Computed values

| compound | symmetry | theory | volume of the unit cell (Z = 4) [Å³] |
|---|---|---|---|
| Tl2SiBr6 | Fm-3m, no. 225 | GGA-PBE | 1144 |